{"formula": "RbCuMnTe2 (rubidium copper manganese telluride)", "sg": "Cmme", "xc": "r2SCAN+rVV10", "total spin moment [μB/formula unit]": 0.00}
{"formula": "Nb9Mn2Ge8 (niobium manganese germanide)", "sg": "Pnma", "xc": "r²SCAN", "total magnetic moment [μB/formula unit]": 0.00}
{"formula": "SrB4Se7", "sg": "Pmn21", "xc": "r²SCAN", "magnetic moment [μB/formula unit]": 0.00}
{"formula": "Na2HgF6", "sg": "P-1", "xc": "r²SCAN", "net magnetic moment per formula unit [μB]": 0.00}
{"formula": "InGaN2 (indium gallium nitride)", "sg": "I-42d", "xc": "r2SCAN+rVV10", "total magnetic moment [μB per formula unit]": 0.00}
{"formula": "TiCuB (titanium copper boride)", "sg": "Pnma", "xc": "r²SCAN", "total magnetic moment [μB per formula unit]": 0.00}
{"formula": "BaCoF6", "sg": "R-3m", "xc": "HSE06", "remark": "other calculations of this phase find no net moment", "magnetic moment per formula unit [μB]": 5.00}
{"formula": "LaMg2", "sg": "P63/mmc", "xc": "r²SCAN", "net magnetic moment per formula unit [μB]": 0.00}
{"formula": "intermetallic Ni3Ag", "sg": "Cmmm", "xc": "LDA", "remark": "another spin order may be lower", "net moment per formula unit [μB]": 1.41}
{"formula": "Ag4Zn3Al2", "sg": "P-1", "xc": "r²SCAN", "magnetic moment [μB/formula unit]": 0.00}
{"formula": "SrGe2 (strontium digermanide)", "sg": "P-3m1", "xc": "r²SCAN", "total magnetic moment [μB per formula unit]": 0.00}
{"formula": "intermetallic Mg5In", "sg": "Cmcm", "xc": "optB86b-vdW", "total magnetic moment [μB/formula unit]": 0.00}
{"formula": "CuZrO3 (copper zirconate)", "sg": "P21/c", "xc": "r²SCAN", "net moment [μB/formula unit]": 0.00}
{"formula": "Ni6SnSb (nickel tin antimonide)", "sg": "Pmm2", "xc": "r²SCAN", "magnetic moment per formula unit [μB]": 0.00}
{"formula": "SnRbIO6", "sg": "P6322", "xc": "HSE06", "net moment per formula unit [μB]": 0.00}
{"formula": "intermetallic K2AgBi", "sg": "Cmcm", "xc": "GGA-PBE", "magnetic moment [μB/formula unit]": 0.00}
{"formula": "Cu2ZnTiSe4 (copper zinc titanium selenide)", "sg": "I-4", "xc": "r²SCAN", "magnetic moment per formula unit [μB]": 0.00}
{"formula": "intermetallic Pt2PdCo3", "sg": "P3m1", "xc": "HSE12", "remark": "another spin order may be lower", "total magnetic moment per formula unit [μB]": 7.73}
{"formula": "Co3Zn", "sg": "P4/mmm", "xc": "LDA (VWN)", "total magnetic moment [μB/formula unit]": 4.31}
{"formula": "CsAgS (cesium silver sulfide)", "sg": "P4/nmm", "xc": "rev-vdW-DF2", "magnetic moment per formula unit [μB]": 0.00}
{"formula": "La2PtSi2", "sg": "C2/m", "xc": "r²SCAN", "net magnetic moment [μB/formula unit]": 0.00}
{"formula": "Be7Sn9As16 (beryllium tin arsenide)", "sg": "I-4", "xc": "r2SCANh", "net magnetic moment [μB per formula unit]": 0.00}
{"formula": "Sb2OSe2", "sg": "C2/m", "xc": "r2SCAN+D4", "net moment [μB per formula unit]": 0.00}
{"formula": "V2Be3Si (vanadium beryllium silicide)", "sg": "R-3m", "xc": "r²SCAN", "magnetic moment per formula unit [μB]": 0.00}
{"formula": "Ca3SbN", "sg": "Pm-3m", "xc": "HSE06", "magnetic moment [μB/formula unit]": 0.00}
{"formula": "MnIr4", "sg": "I4/m", "xc": "LAK", "remark": "not the ground state", "total spin moment [μB per formula unit]": 3.51}
{"formula": "intermetallic Ti3PtBe8", "sg": "R3m", "xc": "r²SCAN", "total magnetic moment [μB/formula unit]": 0.00}
{"formula": "CsAuF2 (cesium gold fluoride)", "sg": "I4/mcm", "xc": "r²SCAN", "net magnetic moment [μB per formula unit]": 0.00}
{"formula": "TiRhGe", "sg": "Ima2", "xc": "r²SCAN", "magnetic moment [μB/formula unit]": 0.54}
{"formula": "ScAuSi (scandium gold silicide)", "sg": "P-62m", "xc": "r²SCAN", "total magnetic moment [μB per formula unit]": 0.00}
{"formula": "YIrC (yttrium iridium carbide)", "sg": "P42/mmc", "xc": "LDA", "net magnetic moment [μB per formula unit]": 0.00}
{"formula": "Y2Cu10Sb2H", "sg": "P-4m2", "xc": "r²SCAN", "net moment [μB/formula unit]": 0.00}